Calculated properties

When YInTe2 (space group R3m) (on the lattice of InBiTe2) is calculated with MACE-MPA-0 (machine-learned potential), the lowest zone-centre optic mode frequency (negative when imaginary) is 44.49 cm-1.

When SnHf2SiO8 (space group Cmm2) is calculated with PET-OMat-S (machine-learned potential), the lowest zone-centre optic mode frequency (negative when imaginary) is 68.13 cm-1, the direction-averaged lattice contribution to the thermal conductivity at 300 K is 7.607 W m-1 K-1 and the average κ_L at 300 K (isotopically pure) is 7.652 W m-1 K-1.

We ran CHGNet 0.3.0 (machine-learned potential) on tungsten diarsenide (space group C2/m) (+0.5% biaxial strain in the (001) plane) and found that its lowest zone-centre optic mode frequency (negative when imaginary) is 71.99 cm-1.

When ScFBrI (space group R3m) is calculated with rVV10, the lowest zone-centre optic mode frequency (negative when imaginary) is 76.07 cm-1.

When HfAuCd2 (space group F-43m) is calculated with vdW-DF3-opt2, the lowest zone-centre optic mode frequency (negative when imaginary) is 89.46 cm-1.

When SnZnAu2Sr (space group I-4m2) is calculated with PET-MAD-S 1.6 (machine-learned potential), the lowest zone-centre optic mode frequency (negative when imaginary) is 48.04 cm-1.

We ran DFT (PBEsol) on AlIn3N3Sb (space group Cm) and found that its lowest zone-centre optic mode frequency (negative when imaginary) is 71.97 cm-1.

When Zn2Cd4Se2Te3S (space group P1) is calculated with HSE06 hybrid DFT, the lowest zone-centre optic mode frequency (negative when imaginary) is 37.43 cm-1.

When AuNiTe (space group F-43m) is calculated with vdW-DF3-opt1, the lowest zone-centre optic mode frequency (negative when imaginary) is 99.56 cm-1.

When GaIn3NAs3 (space group Amm2) is calculated with PET-OMat-S (machine-learned potential), the lowest zone-centre optic mode frequency (negative when imaginary) is -68.70 cm-1.

When Sr2PtPd3 (space group R-3m) (+1.6% biaxial strain in the (10-10) plane, other dimensions held) is calculated with r2SCAN meta-GGA, the lowest zone-centre optic mode frequency (negative when imaginary) is 76.23 cm-1.

When La2FeAlO6 (space group I4/m) (+3% biaxial strain in the (001) plane, other dimensions held) is calculated with SevenNet-0 (machine-learned potential) (remark: not the ground state), the lowest zone-centre optic mode frequency (negative when imaginary) is -121.0 cm-1.